Computed values

Cs2Th(NO3)6 (P2_1/c, No. 14) / r2SCAN meta-GGA / N 2p PDOS per atom integrated over occupied states 1.8 / centroid of the occupied N 2p PDOS (E_VBM = 0) -7.37 eV / O 2p PDOS per atom integrated over occupied states 4.4 / centroid of the occupied O 2p PDOS (E_VBM = 0) -2.76 eV
Ba2AgAu3Al4 (P-4m2, No. 115) / r2SCAN meta-GGA / Al 3p PDOS per atom integrated over occupied states 2.5 / band center ε_3p − EF of occupied Al states -2.68 eV
La4FeIn (Immm, No. 71) / r2SCAN meta-GGA / In 5s PDOS per atom integrated over occupied states 1.2 / band center ε_5s − EF of occupied In states -5.24 eV / In 5p PDOS per atom integrated over occupied states 2.2 / band center ε_5p − EF of occupied In states -1.23 eV
PbSn2Po3 (Immm, No. 71) / r2SCAN+rVV10 / Sn 5p PDOS per atom integrated over occupied states 2.0 / band center ε_5p − EF of occupied Sn states -3.28 eV / Po 6p PDOS per atom integrated over occupied states 4.2 / band center ε_6p − EF of occupied Po states -2.67 eV
La2AgSn8 (P4/mmm) / r2SCAN meta-GGA / La 5d PDOS per atom integrated over occupied states 2.3 / band center ε_5d − EF of occupied La states -2.87 eV / La 4f PDOS per atom integrated over occupied states 0.2 / band center ε_4f − EF of occupied La states -1.30 eV / Ag 4d PDOS per atom integrated over occupied states 9.8 / band center ε_4d − EF of occupied Ag states -5.47 eV
La6AgGa5 (Immm) / r2SCAN meta-GGA / Ga 4s PDOS per atom integrated over occupied states 1.2 / band center ε_4s − EF of occupied Ga states -5.84 eV / Ga 4p PDOS per atom integrated over occupied states 2.0 / band center ε_4p − EF of occupied Ga states -1.34 eV
Ba3AuO (C2/m, No. 12) / r2SCAN+rVV10 / Ba 5p PDOS per atom integrated over occupied states 5.9 / band center ε_5p − EF of occupied Ba states -14.20 eV / Au 5d PDOS per atom integrated over occupied states 9.8 / band center ε_5d − EF of occupied Au states -4.50 eV / O 2p PDOS per atom integrated over occupied states 5.3 / band center ε_2p − EF of occupied O states -3.88 eV
Sc3Pt2Ga3 (P-62m, No. 189) / r2SCAN meta-GGA / Ga 4p PDOS per atom integrated over occupied states 2.3 / band center ε_4p − EF of occupied Ga states -2.84 eV